Computed values

- Ag$_{2}$CuO$_{2}$ (Immm, no. 71): r2SCAN meta-GGA magnetic moment 0.00 μB/formula unit
- Ni$_{47}$PdCu$_{16}$ (I4/mmm, no. 139): r2SCAN meta-GGA (remark: the magnetic order is undecided) total spin moment 26.39 μB per formula unit